DFT results

PBEsol run on trigonal InGaAlSb3 (P3m1) finished: conventional cell volume = 185.0 Å³, number of atoms in the cell = 6
r²SCAN run on tetragonal NbW3 (P4/mmm) finished: conventional cell volume = 65.41 Å³, number of formula units Z = 1